Computed values

With HSE06+D3(BJ), we obtain for TiMo2Se6 (space group P3m1) (-1% biaxial strain in the (0001) plane) a volume per atom of 19.0 A^3/atom.

In the lab, TiAl (γ, P4/mmm) shows a bulk modulus of 111 GPa. Calculations on gamma TiAl with OFR2 yield a bulk modulus K of 123 GPa.

Calculations on electrons in the conduction band of Na$_{3}$Rh(NO$_{2}$)$_{6}$ (space group R$\bar{3}$m) with HSE06 + SOC (remark: The electrons are so heavy that they may hop rather than move in bands, which the calculation assumes) yield a (S²σ/τ)_max at T = 300 K of 12 ×10¹⁰ W/(m K² s), a (S²σ/τ)_max at T = 600 K of 10 ×10¹⁰ W/(m K² s) and a (S²σ/τ)_max at T = 900 K of 9.8 ×10¹⁰ W/(m K² s).

Calculations on hexagonal Y2O2S (space group P-3m1) with vdW-DF-cx yield a computed minimum direct energy gap of 3.393 eV.

With r²SCAN, we obtain for Ti$_{2}$NiRh$_{5}$ (space group Pbam) an optical dielectric constant (real part, 633 nm) of 1.8 and an absorptive part ε$_{2}$ of the complex permittivity for 633 nm light of 45.

With r2SCAN+rVV10, we obtain for Sc3Bi2Sb (space group Immm) an average volume of scandium atoms by Bader partitioning of 12.5 Å^3, an average volume of bismuth atoms by Bader partitioning of 40.2 Å^3 and an average volume of antimony atoms by Bader partitioning of 39.4 Å^3.

With r²SCAN, we obtain for Ba$_{2}$MgIn$_{4}$Al$_{3}$ (space group P$\bar{4}$m2) a reflectance at a wavelength of 450 nm of 62 %, a reflectance at a wavelength of 550 nm of 58 %, a reflectance at a wavelength of 633 nm of 59 % and a reflectance at a wavelength of 650 nm of 58 %.

Calculations on a v$_\text{Sr}$ center in α-SrCN$_{2}$ (at the chemical potential limit most favorable to the defect) with r2SCAN with HSE06 band edges (remark: further charges may be stable) yield an E$_{form}$ at the VBM (q = +2) of 6.14 eV, an E$_{form}$ at the VBM (q = 0) of 5.81 eV, an E$_{form}$ at the VBM (q = -1) of 6.70 eV and an E$_{form}$ at the VBM (q = -2) of 8.61 eV.

Calculations on In$_{4}$Se$_{3}$S (space group R3m) (carriers: electrons) with HSE yield a smallest direct gap between the first and second conduction bands near the band edge (HSE06, no spin-orbit coupling, up to 5 eV) of 1.03 eV.

Calculations on MnGa$_{2}$O$_{4}$ (space group C2/m) with r2SCAN+U yield a total magnetic moment per atom of 0.00 Bohr magnetons per atom.

With r²SCAN, we obtain for Ba4ZnHgO6 (space group Cc) an enthalpy of formation of -2.26 eV per atom.

Calculations on BaAl$_{2}$HfO$_{6}$ (space group R$\bar{3}$) with GGA-PBEsol yield an enthalpy of formation of -3.21 eV per atom.

With GGA-PBEsol, we obtain for Zn$_{2}$CdHg$_{2}$Se$_{2}$Te$_{3}$ (space group P1) (Cm chemical order, 46% hetero-pairs) a length of lattice vector a of 4.362 angstrom, a unit cell dimension b of 7.555 angstrom, a c of 9.748 angstrom, a density of 6.715 g/cm3 and an average distance from each atom to its closest neighbor of 2.595 angstrom.

Calculations on MgPd$_{7}$Au$_{4}$ (space group P$\bar{1}$) with r²SCAN yield an enthalpy of formation of -0.24 eV per atom.

With r²SCAN, we obtain for ScNi$_{2}$Al (space group P6$_{3}$/mmc) a DOS within ~0.2 eV of E$_{F}$ of 0.764 states/eV per atom.

Calculations on SrLaPdAg (space group Amm2) with r²SCAN yield a hyperbolic bandwidth of 0.00 eV and an average interband ε₂ between 800 and 2500 nm of 26.